First-principles data

According to G₀W₀@r2SCAN, with spin-orbit coupling where it matters, at 300 K, Ag₂In₂SeS₃ (space group C2) has a m*_DOS (electrons, G0W0) of 0.14 m₀. At the G₀W₀@r2SCAN, with spin-orbit coupling where it matters, at 300 K level, LaZnPO (space group P4/nmm) (start: r²SCAN, carriers: electrons) shows a m*_DOS (electrons, G0W0) of 0.31 m₀.